First-principles data

[QSGW with the vertex] aluminium monosulfide (P63/mmc): quasiparticle band gap from QSGW including vertex corrections = 2.90 eV, lowest direct QP bandgap (QSGW incl. vertex correction) = 3.84 eV
[QSGW with the vertex] Ba3CdO4 (R-3c): quasiparticle band gap from QSGW including vertex corrections = 4.00 eV, lowest direct QP bandgap (QSGW incl. vertex correction) = 4.00 eV